DFT results

| crystal | symmetry | theory | remark | magnetic moment per formula unit [μB] |
|---|---|---|---|---|
| NiMnAsO6 | P-31c | r²SCAN+U | - | 0.00 |
| InCrTe2 | R3m | r²SCAN+rVV10 | - | 0.00 |
| lithium strontium silicide (Li2SrSi) | Pmmn | r2SCAN | - | 0.00 |
| intermetallic CoCu5 | P2/m | PBEsol | another spin order may be lower | 1.18 |